{"compound": "YGa2Sb", "space_group": "P4/mmm, tetragonal", "method": "r2SCAN meta-GGA", "states at Fermi level with spin-orbit coupling [per eV per atom]": 0.27}
{"compound": "SrRh4Ge6", "space_group": "I-42m, tetragonal", "method": "r2SCAN meta-GGA", "net magnetic moment [μB per atom]": 0.00}
{"compound": "Zr22.3Ti7Hf4O66.7 glass", "method": "r²SCAN+rVV10", "remark": "a learned potential made the glass", "harmonic heat capacity (500 K) [J/(g K)]": 0.535, "harmonic heat capacity (600 K) [J/(g K)]": 0.553}
{"compound": "monoclinic HfO2", "space_group": "P21/c", "system": "W on Hf's site next to Zr on Hf's site", "method": "HSE06 hybrid DFT", "remark": "some electrons of W_Hf–Zr_Hf(-3) may be the host's own", "transition level above valence band (-1/-3) [eV]": 5.30, "transition level below conduction band (-1/-3) [eV]": 0.38}
{"compound": "Al2VO4", "space_group": "P4122, tetragonal", "method": "HSE06 hybrid DFT", "calculated band gap [eV]": 3.20}
{"compound": "a-Si0.6Ba0.4O1.6/Si3Ge stack", "method": "r²SCAN with hybrid band edges", "remark": "a learned potential made the glass; this method failed its lab check", "electron barrier [eV]": 2.31, "hole barrier [eV]": 4.079}
{"compound": "FeRh3Ga2", "space_group": "P-3m1, trigonal", "method": "r2SCAN meta-GGA", "calculated band gap [eV]": 0.00}
{"compound": "HgGeS", "space_group": "P3m1, trigonal", "system": "conduction electrons", "method": "HSE06 + SOC", "Seebeck coefficient at 300 K (doping 1e+18 per cm³) [μV/K]": -425, "Seebeck coefficient at 300 K (doping 1e+19 per cm³) [μV/K]": -232, "Seebeck coefficient at 300 K (doping 1e+20 per cm³) [μV/K]": -79}
{"compound": "CaAlTaO5", "space_group": "P21/c", "method": "r2SCAN meta-GGA", "electron mass (at 12° from [101]) [m_e]": 0.53, "electron mass (at 3° from [10−1]) [m_e]": 2.4, "electron mass (along b) [m_e]": 3.6}
{"compound": "P21/m HfS3(001) on P4mm BaTiO3(110)", "method": "r²SCAN+rVV10 with HSE06 band edges", "valence offset (film less substrate) [eV]": 0.47, "conduction offset (film less substrate) [eV]": -0.87}
{"compound": "AgCu2PS4", "space_group": "I-42m, tetragonal", "system": "self-trapped hole (STH)", "method": "r2SCAN meta-GGA", "remark": "no self-trapped carrier was found", "trapping energy [eV]": 0.00}
{"compound": "Cu2VO5", "space_group": "P-1, triclinic", "system": "without spin polarization", "method": "r2SCAN meta-GGA", "density [g/cm³]": 4.61, "cohesive energy [eV/atom]": 4.77, "states at Fermi level [per eV per atom]": 0.444}
{"compound": "HfZrNi", "space_group": "Fmmm, orthorhombic", "method": "r2SCAN meta-GGA", "states at Fermi level with spin-orbit coupling [per eV per atom]": 0.74, "cohesive energy with spin-orbit coupling [eV/atom]": 5.71}
{"compound": "Sn8Sb3", "space_group": "R-3m, rhombohedral", "method": "r²SCAN+rVV10", "reflectance (450 nm) [%]": 88, "reflectance (550 nm) [%]": 89, "reflectance (633 nm) [%]": 88, "reflectance (650 nm) [%]": 88}
{"compound": "hexagonal-diamond germanium", "space_group": "P63/mmc, hexagonal", "system": "conduction electrons", "method": "HSE06 + SOC", "Seebeck coefficient at 600 K (doping 1e+18 per cm³) [μV/K]": -332, "Seebeck coefficient at 600 K (doping 1e+19 per cm³) [μV/K]": -212, "Seebeck coefficient at 600 K (doping 1e+20 per cm³) [μV/K]": -153, "Seebeck coefficient at 600 K (doping 1e+21 per cm³) [μV/K]": -79}
{"compound": "Hf2ZrAlC4", "space_group": "Pmmm, orthorhombic", "method": "DFT (PBEsol)", "lowest optical phonon at the zone centre (negative if imaginary) [cm⁻¹]": 126.1, "electron-phonon coupling constant λ": 0.393, "electrons' mean free path at 300 K [nm]": 6.965}
{"compound": "MgHf2CoNi2Sb3", "space_group": "P3m1, trigonal", "method": "r²SCAN with the gap of HSE06, with independent particles", "film's extinction coefficient k at 365 nm": 2.43, "film's refractive index n at 365 nm": 3.90}
{"compound": "CsMn3O6", "space_group": "C2/m, monoclinic", "method": "r²SCAN+U", "distance to the next valence band of its spin [eV]": 1.67}
{"compound": "ordered Hf0.5Zr0.5O2", "space_group": "Pc, monoclinic", "system": "Ga replacing Hf next to La replacing Zr, ordered alloy", "method": "HSE06 hybrid DFT", "remark": "some electrons of Ga_Hf–La_Zr(-4) may be the host's own; the host may rearrange around Ga_Hf–La_Zr(-4)", "metastable transition level above valence band (-3/-4) [eV]": 5.34, "metastable transition level below conduction band (-3/-4) [eV]": 0.24}
{"compound": "NaCa3Ta2O9", "space_group": "P-3m1, trigonal", "method": "MACE-MPA-0 (machine-learned potential)", "remark": "without LO-TO splitting", "highest zone-center phonon frequency [cm⁻¹]": 851}
{"compound": "a-Si0.9Be0.1O1.9/GaN stack", "method": "r²SCAN with hybrid band edges", "remark": "a learned potential made the glass; this method failed a lab check: barrier for electrons", "electron barrier [eV]": 3.824}
{"compound": "aluminium tantalate", "space_group": "I41/a, tetragonal", "system": "at a temperature of 300 K", "method": "r2SCAN meta-GGA", "cubic forces at classical thermal displacements percent of harmonic": 11, "four phonon percent of heat carrying phonons scattering": 3, "tunnelling percent of conductivity": 6}
{"compound": "HgSn2Bi2", "space_group": "C2/m, monoclinic", "method": "r²SCAN+rVV10", "unscreened plasma energy of free electrons [eV]": 7.63, "least unscreened plasma energy over polarisations [eV]": 7.12, "lowest plasmon [eV]": 12.97, "plasmonic quality −ε1/ε2 at 633 nm": 1.5, "sunlight absorbed by an opaque piece [%]": 18, "daylight through a 10 nm film [%]": 16}
{"compound": "Sr2Ag3Al4Sn", "space_group": "P-4m2, tetragonal", "method": "r2SCAN meta-GGA", "interband ε2 (0.5 eV)": 82, "interband ε2 (0.75 eV)": 54, "interband ε2 (1 eV)": 20, "interband ε2 (1.25 eV)": 12, "interband ε2 (1.5 eV)": 12, "interband ε2 (2 eV)": 22}